Q: What does r2SCAN meta-GGA give for As2CaO6 in P-31m?
A: The net moment is 0.00 μB/atom.

Q: What does PET-OMat-S (machine-learned potential) give for YIn2S3 (yttrium indium sulfide) in P-3m1 (cell parameters taken from YSc2S3)?
A: The lowest optical phonon at the zone centre (negative if imaginary) is 100.3 cm⁻¹.

Task: estimate the r2SCAN meta-GGA result for Sc3Zr2Si3 (scandium zirconium silicide) in P6_3/mcm.
Answer: absorption of a small sphere in water (400 to 700 nm) 16 μm²/μm³ and absorption of a small sphere in water (700 to 1350 nm) 5.0 μm²/μm³

Q: What does r2SCAN+U give for Na3Fe(PO4)2 in C2/c?
A: The electrons per atom (filled shells, Fe 3d) is 5.6, the band centre from the valence band top (filled shells, Fe 3d) is -5.76 eV, the electrons per atom (filled shells, P 3p) is 1.1, the band centre from the valence band top (filled shells, P 3p) is -4.78 eV, the electrons per atom (filled shells, O 2p) is 5.1 and the band centre from the valence band top (filled shells, O 2p) is -2.55 eV.